Er2NiSb2 (R3m) by DFT (PBEsol) -> enthalpy of formation -0.99 eV per atom
triclinic Pt₂SnGeTe₂ (P1̄) by r2SCAN+rVV10 -> enthalpy of formation -0.51 eV per atom
BaNiP2 (P21/c) by r2SCAN meta-GGA -> enthalpy of formation -0.82 eV per atom
YTe (P63/mmc) by DFT (PBE) -> enthalpy of formation -1.36 eV per atom
monoclinic TlBiO₂ (Pm) by r2SCAN meta-GGA -> enthalpy of formation -1.04 eV per atom
zinc-blende CdSe (F-43m) by SCAN -> enthalpy of formation -0.69 eV per atom [expt.: CdSe (α, P63mc): formation enthalpy -142.3 kJ/mol (298.15 K, third law evaluation, transpiration vapour pressure)]
cubic CaPd₂Cd (Fm3̄m) by PET-OMat-S (machine-learned potential) -> enthalpy of formation -0.56 eV per atom
monoclinic AgCoF₅ (C2/c) by r2SCAN meta-GGA -> enthalpy of formation -1.80 eV per atom
monoclinic Ag₂Al₂Te₃S (C2) by r2SCAN+rVV10 -> enthalpy of formation -0.50 eV per atom
tetragonal NaMgP (P4/nmm) by r2SCAN meta-GGA -> enthalpy of formation -0.77 eV per atom
monoclinic AgNi₂F₆ (P2₁/c) by r2SCAN+U -> enthalpy of formation -1.95 eV per atom
tetragonal ScAlSi (I4₁md) by r2SCAN meta-GGA -> enthalpy of formation -0.45 eV per atom
LaBe13 (Fm-3c) by r2SCAN+rVV10 -> enthalpy of formation -0.14 eV per atom
tetragonal CuGaGe₂P₄ (P4̄2c) by r2SCAN meta-GGA -> enthalpy of formation -0.25 eV per atom
rhombohedral AgInS₂ (R3̄m) by r2SCAN meta-GGA -> enthalpy of formation -0.53 eV per atom
rhombohedral Sr₃Ge₂O₄Te₃ (R3m) by r2SCAN+rVV10 -> enthalpy of formation -2.02 eV per atom
CaSb (P63/mmc) by r2SCAN meta-GGA -> enthalpy of formation -1.09 eV per atom
tetragonal Y₂Pd₂Pb (P4/mbm) by DFT (PBEsol) -> enthalpy of formation -0.86 eV per atom
trigonal TlNO₂ (P3₁21) by HSE06 hybrid DFT -> enthalpy of formation -0.35 eV per atom [expt.: TlNO2 (cubic, Pm-3m): formation enthalpy -142 kJ/mol (298 K)]
marcasite-type RhN₂ by r2SCAN meta-GGA -> enthalpy of formation 0.25 eV per atom
CsAgPd2F6 (Pmn21) by r2SCAN meta-GGA -> enthalpy of formation -1.69 eV per atom
orthorhombic LiAl₇Si₂N₁₀ (Pca2₁) by r2SCAN meta-GGA -> enthalpy of formation -1.52 eV per atom
LiZnI5 (P1) by r2SCAN meta-GGA -> enthalpy of formation -0.67 eV per atom
LuZn2 (Imma) by r2SCAN+rVV10 -> enthalpy of formation -0.42 eV per atom